First-principles data

crystal; symmetry; case; functional; remark; result; experimental value
tetragonal Au₂Ga₂La; I4/mmm; -; r²SCAN; -; "4s orbital population per Ga atom (occupied states) 1.2; normalized first moment of the occupied Ga 4s projected density of states about E_F -6.78 eV; 4p orbital population per Ga atom (occupied states) 2.4; normalized first moment of the occupied Ga 4p projected density of states about E_F -2.95 eV"; -
trigonal AgCdCl₃; P-31m; in the unit cell of MgAgCl₃; GGA-PBEsol; without LO-TO splitting; maximum zone-center phonon frequency (no LO-TO splitting) 265 1/cm; -
orthorhombic Cl₃CsPd; Ibam; -; r2SCAN+rVV10; -; "stiffness matrix element C11 59.0 GPa; stiffness matrix element C12 20.4 GPa; stiffness matrix element C13 9.0 GPa; stiffness matrix element C22 36.1 GPa; stiffness matrix element C23 9.3 GPa; stiffness matrix element C33 14.6 GPa"; -
rhombohedral CRhTi₂; R-3m; -; r²SCAN; -; "Ti 3d contribution to N(E_F) in states per eV per Ti atom 0.59; Rh 4d contribution to N(E_F) in states per eV per Rh atom 0.80; C 2p contribution to N(E_F) in states per eV per C atom 0.058"; -
monoclinic Pd₂RhSb₄; C2/m; -; r²SCAN; -; "Re ε_r at 633 nm wavelength -5.2; ε_2 at 633 nm 21"; -
monoclinic F₇K₂W; C2/c; -; r2SCAN+U; -; "electric field gradient (EFG) V_zz at potassium nuclei 1.99 ×10²¹ V/m²; EFG asymmetry (K) 0.17; magnitude of the K quadrupole coupling constant 2.90 MHz; highest NQR transition frequency for K 1.46 MHz; electric field gradient (EFG) V_zz at tungsten nuclei 28.0 ×10²¹ V/m²; EFG asymmetry (W) 0.12"; -
tetragonal AlRh₉V₂; P4/mmm; -; r²SCAN; -; net magnetic moment μ 0.0 Bohr magnetons per atom; -
tetragonal Al₅CaPt; P4/mmm; -; r²SCAN; -; theoretical electronic band gap E_g with SOC included 0.00 eV; -
trigonal CrCuO₆Pt; P-31c; -; r²SCAN; -; net magnetic moment μ 0.1 Bohr magnetons per atom; -
tetragonal BiMnO₆Rh; P4₂nm; -; r2SCAN+U; -; Fermi-level density of states g(E_F) in the presence of SOC 0.46 per eV per atom; -
tetragonal Ir₅Sc₄Y; P4/mmm; biaxially strained by +2.4% in the (001) plane; r²SCAN; -; "density 11.56 g/cm3; average nearest-neighbor distance 2.816 Å"; -
tetragonal MnNi₁₄Ta; P4/mmm; -; r²SCAN; -; mean atomic volume 11 A^3/atom; -
BaHf(BO3)2; R-3c; Hf on Ba's site, in the growth that favours it most; r2SCAN with HSE06 band edges; -; "ΔE_f(q = +2) with the Fermi energy at the VBM -3.92 eV; ΔE_f(q = 0) with the Fermi energy at the VBM 4.84 eV; ΔE_f(q = -1) with the Fermi energy at the VBM 10.04 eV; ΔE_f(q = -2) with the Fermi energy at the VBM 15.40 eV; ΔE_f(q = -3) with the Fermi energy at the VBM 21.45 eV"; -
tetragonal sodium hexachlorozirconate(IV); I4/m; -; GGA-PBEsol; -; enthalpy of formation -1.9 eV/atom; Na2ZrCl6 (P-3m1): formation enthalpy -1835 kJ/mol (298 K)
orthorhombic indium sesquitelluride; Imm2; -; HSE06+SOC; -; "electrical conductivity per relaxation time σ/τ of the undoped material at 600 K 0.00085 ×10¹⁸ per Ω m s; electrical conductivity per relaxation time σ/τ of the undoped material at 900 K 0.027 ×10¹⁸ per Ω m s"; -
alpha-dirhodium trioxide; -; at the r2SCAN geometry; an optimally tuned hybrid with spin-orbit coupling; -; theoretical band gap 1.5 eV; band gap 1.4 eV (I)
L10 NiCu; P4/mmm; -; r²SCAN; -; "magnitude of the Cu quadrupole coupling constant 4.03 MHz; highest NQR transition frequency for Cu 2.02 MHz"; -
monoclinic Ag₅Pt₂; C2/m; -; r²SCAN; -; "modulus of elasticity in shear 39.9 GPa; Young's modulus 109 GPa; lateral contraction ratio ν 0.37; density 13.3 g/cm3; bulk modulus B 138 GPa; A_U 1.3"; -
tetragonal Al₈Fe₄Sc; I4/mmm; -; r²SCAN; -; bulk modulus 123 GPa; -
orthorhombic Mg₂PdSc; Cmcm; -; r²SCAN; -; bulk modulus 69 GPa; -
rhombohedral MgNi₂Sn₂Ti; R3m; -; r²SCAN; -; "Re ε_r at 633 nm wavelength 10; ε_2 at 633 nm 20"; -
cubic AgLaMgY; F-43m; -; r²SCAN; -; "reflectance at 450 nm 47 %; reflectance at 550 nm 47 %; reflectance at 633 nm 50 %; reflectance at 650 nm 54 %"; -
tetragonal ordered Sr₀.₈Ca₀.₂O; I4/m; O-site Cl, site multiplicity 2, Wyckoff letter b, coordinates 0, 0, 0.5; HSE; further charges may be stable; "(+/0) donor level above the valence band 4.87 eV; donor ionization energy (+/0) 0.02 eV"; -
monoclinic C₄IrSc₃; C2/m; electrons; r2SCAN+SOC; The undoped crystal's own electrons and holes change the coefficient by 10 μV/K or more up to 10²¹ per cm³ at 300 K, up to 10²¹ at 600 K and up to 10²¹ at 900 K, and the second set's often at heavier doping and lower temperature too. Those values, of which some even have their sign reversed, hang on the overlap, and on giving electrons and holes the same relaxation time. r2SCAN can close a real gap; "Seebeck coefficient α for a doping density of 1e+18/cm³ at room temperature 26 μV K⁻¹; Seebeck coefficient α for a doping density of 1e+19/cm³ at room temperature 25 μV K⁻¹; Seebeck coefficient α for a doping density of 1e+20/cm³ at room temperature 23 μV K⁻¹; Seebeck coefficient α for a doping density of 1e+21/cm³ at room temperature -21 μV K⁻¹"; -
hexagonal Al₃Ge₂PtY₃; P-62m; -; r²SCAN; -; "stiffness matrix element C11 141 GPa; stiffness matrix element C12 72.2 GPa; stiffness matrix element C13 64.9 GPa; stiffness matrix element C33 202 GPa; stiffness matrix element C44 93.4 GPa"; -
triclinic C₁₅H₁₄N₂O₂; P-1; -; r2SCAN+rVV10; -; "m_n* at 6° to the bc-plane normal 2.4 m_e; m_e* (20° from c*) 4.0 m_e; effective mass of electrons at an angle of 21° to the crystallographic b axis 16 m_e"; -
Ti2MoAl; P4/mmm; -; r²SCAN; -; Debye temperature from elastic constants 439.3 K; -
hexagonal Cu₂LaNi₃; P6/mmm; Cu-site Mn, 1-in-12 replacement; HSE; -; "DOS within ~0.4 eV of E_F 0.357 states/eV per atom; spin polarization around the Fermi energy -12.41 %; total spin magnetic moment of the cell 7.896 μ_B; maximum atom-resolved spin moment 4.007 μ_B"; -
tetragonal Ag₂InSnTe₄; I-42m; Sn-site Ti, 1-in-4 replacement; GGA-PBEsol; -; substitutional energy -0.7 eV; -
monoclinic dialuminum tritelluride; Cc; -; r2SCAN+rVV10; -; "theoretical logarithmic volume derivative of the minimum direct bandgap 0.25 eV; bulk modulus B 29.3 GPa"; -
Zr2Co2BiSb; P-4m2; 1 + 1 superlattice; PBEsol+U; doubtful; CBM effective mass 1.32 m_e; -
tetragonal Ga₂InSc₃; P4/mmm; -; r²SCAN; -; "Sc 3d contribution to N(E_F) in states per eV per Sc atom 0.83; In 5s contribution to N(E_F) in states per eV per In atom 0.019; In 5p contribution to N(E_F) in states per eV per In atom 0.26; Ga 4s contribution to N(E_F) in states per eV per Ga atom 0.033; Ga 4p contribution to N(E_F) in states per eV per Ga atom 0.18"; -